Computed values

## PtBr2ClI in C2/m
HSE06+D3(BJ) results
remark: doubtful
enthalpy of mixing ΔH_mix from the C2/m end members PtCl3I and PtBr3I: 16.69 meV per atom